DFT results

Within PBE+D3, Cs2SO4 (Pnma) (remark: the highest of several in any direction) is found to have a LO phonon at Γ of 1108 cm⁻¹.
Within r2SCAN, NaGdW2O8 (I-4) is found to have a field gradient Vzz (Na) of -0.33 ×10²¹ V/m², a field gradient's asymmetry (Na) of 0.00, a quadrupole coupling size (Na) of 0.825 MHz, a highest NQR line (Na) of 0.413 MHz, a field gradient Vzz (Gd) of -7.84 ×10²¹ V/m² and a field gradient's asymmetry (Gd) of 0.00.
Within LDA, CdZn5S4Se2 (No. 156) is found to have a volume of 20.6 Å³ per atom.
a Sr6In2N(100) slab (No. 225) (terminated by Sr4N over Sr) was studied in r2SCAN, where its work function equals 2.51 eV.